Calculated properties

[GFN1-xTB (tight binding)] B₄NP₃ (P3m1): unit cell volume = 83.97 Å³, number of atoms in the cell = 8
[r2SCAN+rVV10] Mn₂PdBi₂ (F4̄3m): cell volume V (Z = 16) = 1817 Å³, volume per atom = 22.71 Å³
[r²SCAN] K₂TiO₃ (Cmc2₁): unit cell volume (Z = 4) = 457.0 Å³, volume per atom = 19.04 Å³
[MACE-MPA-0 (machine-learned potential)] wurtzite InSb: unit cell volume (4 atoms) = 144.4 Å³
[PET-OMAD-S (machine-learned potential)] KCl: volume of the unit cell = 243.2 Å³, number of formula units Z = 4, volume per atom = 30.40 Å³
[r²SCAN] Ga3Al5N7Sb (P3m1): cell volume V = 206.0 Å³, number of formula units Z = 1
[PET-MAD-S 1.6 (machine-learned potential)] SnZn₄Se₅ (I4̄m2): volume of the conventional unit cell (20 atoms) = 504.4 Å³
[Stillinger-Weber (force field)] CdHg₅S₄Te₂ (P3m1): volume of the unit cell = 330.5 Å³, number of atoms in the cell = 12